We ran r2SCAN meta-GGA on Au2CuGa3Sn3Zr3 (space group #2) and found that its volume of the conventional unit cell is 225.7 Å³ and its number of atoms in the cell is 12.
We ran HSE06 hybrid DFT on zinc blende MgS and found that its unit cell volume is 181.1 Å³ and its number of formula units Z is 4.